formula  symmetry  theory  static index of refraction (electronic only)  electronic dielectric constant  index of refraction at 589 nm  long-wavelength birefringence  birefringence at 589 nm  Vd
monoclinic C₄H₉ClO₂S  No. 14  r2SCAN+rVV10 shifted to the HSE06 gap  1.65  2.74  1.67  0.078  0.081  50
monoclinic calcium cadmium bromide Ca₂CdBr₆  No. 12  r2SCAN+rVV10 shifted to the HSE06 gap  1.85  3.41  1.89  0.034  0.037  30
triclinic barium bismuth vanadium oxide BaBiVO₅  No. 2  r2SCAN shifted to the HSE06 gap  2.03  4.10  2.09  0.066  0.081  24
RbCdAuSe2  Cmme  r2SCAN+rVV10 shifted to the HSE06 gap  2.38  5.67  2.54  0.071  0.085  11
monoclinic NaCeO(PO₄)  No. 15  r2SCAN shifted to the HSE06 gap  1.77  3.14  1.81  0.188  0.207  25
RbUOS2  P21/m  r2SCAN+rVV10 shifted to the HSE06 gap  2.03  4.11  2.10  0.238  0.285  20
orthorhombic Na₂SiN₂  No. 72  r2SCAN shifted to the HSE06 gap  1.85  3.42  1.88  0.130  0.136  33
rhombohedral NaTl(BH₄)₂  No. 166  r2SCAN shifted to the HSE06 gap with spin–orbit coupling  1.78  3.17  1.82  0.009  0.012  28